First-principles data

Compound; Symmetry; System; Theory; Result
orthorhombic Ag4Ca3Ge4; Immm; (001) surface plane, Ca termination above 2 Ag and, on the other side, CaGe2 termination above Ca; r2SCAN; "γ_avg 0.93 J/m²; mean surface stress (f_xx + f_yy)/2 (tension positive) 0.3 N/m"
CoNi3Si4; Pm; (100) surface, ending in Si over CoNi and, on the other side, ending in Si over 2 Ni; r2SCAN; "γ_avg 2.64 J/m²; mean surface stress (f_xx + f_yy)/2 (tension positive) 1.8 N/m"
triclinic RuMgLa2Sr2O8; P-1; (012) surface plane, 2.5 O (out of 4 O) termination above Sr2La2MgRuO4 and, on the other side, 1.5 O (out of 4 O) termination above Sr2La2MgRuO4; r2SCAN; "γ_avg 1.18 J/m²; mean surface stress (f_xx + f_yy)/2 (tension positive) 0.6 N/m"
CaIr2P2; P3221; (10-10) surface, ending in P over Ir and, on the other side, ending in P over Ca; r2SCAN; "γ_avg 1.36 J/m²; mean surface stress (f_xx + f_yy)/2 (tension positive) 1.5 N/m"
tetragonal InPtRhTi; I-4m2; (001) surface plane, TiIn termination above RhPt and, on the other side, RhPt termination above TiIn; r2SCAN; "γ_avg 2.04 J/m²; mean surface stress (f_xx + f_yy)/2 (tension positive) 1.5 N/m"
hexagonal AlTi2N; P63/mmc; (10-11) surface plane, N termination above Al and, on the other side, Al termination above Ti; r2SCAN; "γ_avg 2.14 J/m²; mean surface stress (f_xx + f_yy)/2 (tension positive) 1.0 N/m"
C14 Zn2Ti; -; (0001) surface plane, 3 Zn termination above Ti and, on the other side, Ti termination above Zn; r2SCAN; "γ_avg 1.76 J/m²; mean surface stress (f_xx + f_yy)/2 (tension positive) 1.8 N/m"
orthorhombic AlSc5; Cmmm; (110) surface plane, Sc termination above Sc and Sc and, on the other side, Sc termination above Sc and Al; r2SCAN; "γ_avg 1.45 J/m²; mean surface stress (f_xx + f_yy)/2 (tension positive) 1.7 N/m"
cubic perovskite RuSrO3; -; (221) surface plane, SrO termination above RuO2 and, on the other side, RuO2 termination above SrO; r2SCAN; "γ_avg 1.51 J/m²; mean surface stress (f_xx + f_yy)/2 (tension positive) -0.8 N/m"
tetragonal TiZr4HfSi4; P4/m; (100) surface plane, Hf termination above Si and, on the other side, Si termination above Zr, Zr, Si and Ti; r2SCAN; "γ_avg 2.20 J/m²; mean surface stress (f_xx + f_yy)/2 (tension positive) 1.7 N/m"
hexagonal AuAgBa2P2; P-6m2; (10-11) surface plane, a half layer of Ba termination above Ag and, on the other side, a half layer of Ba termination above Au; r2SCAN+rVV10; "γ_avg 0.87 J/m²; mean surface stress (f_xx + f_yy)/2 (tension positive) 0.1 N/m"
cubic Cu5Lu; F-43m; (100) surface plane, 2 Cu termination above Lu and, on the other side, Cu termination above 2 Cu; r2SCAN; "γ_avg 1.62 J/m²; mean surface stress (f_xx + f_yy)/2 (tension positive) 0.7 N/m"
trigonal In2AuNi; P-3m1; (0001) surface plane, Au termination above In and, on the other side, In termination above Ni; r2SCAN; "γ_avg 1.22 J/m²; mean surface stress (f_xx + f_yy)/2 (tension positive) 0.3 N/m"
hexagonal ZnNiLa; P-62m; (10-10) surface plane, Ni termination above La and, on the other side, Zn termination above ZnNiLa; r2SCAN; "γ_avg 1.09 J/m²; mean surface stress (f_xx + f_yy)/2 (tension positive) 0.4 N/m"
GaAl3O6; R-3; (0001) surface, ending in Al over 3 O, Al and Al and, on the other side, ending in Ga over 3 O; r2SCAN; "γ_avg 1.52 J/m²; E − E_VBM of occupied surface states 0.13 eV; bulk CBM minus lowest unoccupied surface-state energy 1.25 eV; mean surface stress (f_xx + f_yy)/2 (tension positive) -3.5 N/m"
TbIrIn; P-62m; (0001) surface, ending in Ir2In3 over Tb3Ir and, on the other side, ending in Tb3Ir over Ir2In3; r2SCAN; "γ_avg 1.40 J/m²; mean surface stress (f_xx + f_yy)/2 (tension positive) 0.7 N/m"
La3Ga5TaO14; P321; (10-10) surface, ending in Ga over O and, on the other side, ending in O over GaO; r2SCAN; "γ_avg 0.96 J/m²; mean surface stress (f_xx + f_yy)/2 (tension positive) 1.7 N/m"
rhombohedral BiSr3O6; R-3; (11-23) surface plane, O termination above Bi and, on the other side, 2 O termination above SrO; r2SCAN; "γ_avg 0.55 J/m²; mean surface stress (f_xx + f_yy)/2 (tension positive) 0.3 N/m"
rhombohedral IrCoSr3O6; R-3c; (10-11) surface plane, O termination above SrCo and, on the other side, Sr termination above O; r2SCAN; "γ_avg 1.17 J/m²; mean surface stress (f_xx + f_yy)/2 (tension positive) 0.3 N/m"
tetragonal Ag4Mg2Ba; I4/mmm; (110) surface plane, Ag termination above 2 Mg and, on the other side, BaAg2 termination above Ag; r2SCAN; "γ_avg 0.71 J/m²; mean surface stress (f_xx + f_yy)/2 (tension positive) 0.8 N/m"
hexagonal Bi2CoTm6; P-62m; (11-20) surface plane, Tm termination above 2 Tm and, on the other side, 2 Tm termination above CoBi2; r2SCAN+rVV10; "γ_avg 1.15 J/m²; mean surface stress (f_xx + f_yy)/2 (tension positive) 1.0 N/m"
rhombohedral Hf4C3N; R-3m; (10-11) surface plane, a half layer of Hf termination above N and, on the other side, a half layer of Hf termination above C, Hf, C, Hf and C; r2SCAN; "γ_avg 3.99 J/m²; mean surface stress (f_xx + f_yy)/2 (tension positive) -1.4 N/m"
orthorhombic MoW3; Immm; (011) surface plane, Mo termination above W and, on the other side, W termination above W and W; r2SCAN; "γ_avg 3.83 J/m²; mean surface stress (f_xx + f_yy)/2 (tension positive) 3.5 N/m"
LiAuSb; F-43m; (311) surface, ending in half a plane of Sb over Au and, on the other side, ending in half a plane of Sb over Li; r2SCAN; "γ_avg 0.31 J/m²; mean surface stress (f_xx + f_yy)/2 (tension positive) -0.3 N/m"
rhombohedral Zr8C5N3; R-3m; (0001) surface plane, CN (out of CN3) termination above 4 Zr and, on the other side, 2 N (out of CN3) termination above 4 Zr; r2SCAN; "γ_avg 3.18 J/m²; mean surface stress (f_xx + f_yy)/2 (tension positive) -1.8 N/m"
cubic PdRuNb6; Pm-3; (111) surface plane, Pd termination above 3 Nb and, on the other side, 3 Nb termination above Ru; r2SCAN; "γ_avg 2.65 J/m²; mean surface stress (f_xx + f_yy)/2 (tension positive) 3.3 N/m"
orthorhombic CrFeMgO4; Imma; (001) surface plane, a half layer of Mg termination above 2 O and, on the other side, a half layer of Mg termination above Cr2O4; r2SCAN+U; "γ_avg 1.38 J/m²; E − E_VBM of occupied surface states 0.20 eV; mean surface stress (f_xx + f_yy)/2 (tension positive) 1.6 N/m"
La2RhAu; Amm2; (001) surface, ending in Au over La and, on the other side, ending in Rh over La; r2SCAN; "γ_avg 0.83 J/m²; mean surface stress (f_xx + f_yy)/2 (tension positive) 0.9 N/m"
TmNiBi; F-43m; (111) surface, ending in Bi over Ni and, on the other side, ending in Tm over Ni; r2SCAN; "γ_avg 1.51 J/m²; mean surface stress (f_xx + f_yy)/2 (tension positive) 1.5 N/m"
orthorhombic W3Ta4Ti; Pmmm; (010) surface plane, Ta2W2 termination above TiTa2W and, on the other side, TiTa2W termination above Ta2W2; r2SCAN; "γ_avg 2.88 J/m²; mean surface stress (f_xx + f_yy)/2 (tension positive) 3.2 N/m"
triclinic AlPSe3S; P1; (001) surface plane, a half layer of P termination above SeS and, on the other side, a half layer of P termination above 2 Se; r2SCAN+rVV10; "γ_avg 0.59 J/m²; E − E_VBM of occupied surface states 0.33 eV; bulk CBM minus lowest unoccupied surface-state energy 0.36 eV; mean surface stress (f_xx + f_yy)/2 (tension positive) 0.6 N/m"
MnCoGe; P3m1; (10-12) surface, ending in Ge over Co and 2 Mn and, on the other side, ending in Co over Ge and 2 Mn; r2SCAN; "γ_avg 1.29 J/m²; mean surface stress (f_xx + f_yy)/2 (tension positive) 1.4 N/m"